Computed values

Q: What does r2SCAN+rVV10 give for a substitutional Pt impurity at the Ni site in Ti5Ni4P4 [P-1] (1 of 8 replaced)?
A: The mean density of states in a window of roughly ±0.4 eV centred on EF is 0.630 states/eV per atom.